crystal  space group  functional  result
Bi3Ba4NaO12  No. 229  GW (G₀W₀@r²SCAN)  quasiparticle weight at the valence band maximum 0.72; QP weight at the CBM 0.78; calculated E_gap with SO coupling 2.38 eV
GaAgTeSe  No. 9  GW (G₀W₀@r²SCAN)  quasiparticle weight at the valence band maximum 0.76; QP weight at the CBM 0.78
CrON  No. 12  GW (G₀W₀@r²SCAN)  quasiparticle weight at the valence band maximum 0.72; QP weight at the CBM 0.67
CuAg2PSe4  No. 82  GW (G₀W₀@r²SCAN)  quasiparticle weight at the valence band maximum 0.70; QP weight at the CBM 0.75
Ir2S3  Pbcn  GW (G₀W₀@r²SCAN)  quasiparticle weight at the valence band maximum 0.77; QP weight at the CBM 0.77
VTiO3  No. 161  GW (G₀W₀@r²SCAN)  quasiparticle weight at the valence band maximum 0.59; QP weight at the CBM 0.63
Ni3O4  No. 65  GW (G₀W₀@r²SCAN)  quasiparticle weight at the valence band maximum 0.62; QP weight at the CBM 0.68
CdCu2GeTe2S2  No. 5  GW (G₀W₀@r²SCAN)  quasiparticle weight at the valence band maximum 0.68; QP weight at the CBM 0.74